First-principles data

Task: estimate the r²SCAN result for the 99Ru nuclear gamma resonance (NGR) spectrum of Hf5Ru4Cu (P4/mmm, #123).
Answer: mean isomer shift δ with respect to metallic ruthenium -0.06 mm/s

Task: estimate the r²SCAN result for the 99Ru nuclear gamma resonance (NGR) spectrum of MoRu3 (Pmmn, #59).
Answer: mean isomer shift δ with respect to metallic ruthenium 0.05 mm/s

Task: estimate the r²SCAN result for the 99Ru Mössbauer spectrum of Ba4Ru2WO12 (R3m).
Answer: mean isomer shift δ with respect to metallic ruthenium -0.01 mm/s

Task: estimate the r²SCAN result for the 99Ru nuclear gamma resonance (NGR) spectrum of Sc2HfRu3Ge3 (Amm2, #38).
Answer: mean isomer shift δ with respect to metallic ruthenium -0.38 mm/s

Task: estimate the r²SCAN result for the 99Ru nuclear gamma resonance (NGR) spectrum of Sc6Ru5Ir (Immm, #71).
Answer: mean isomer shift δ with respect to metallic ruthenium -0.14 mm/s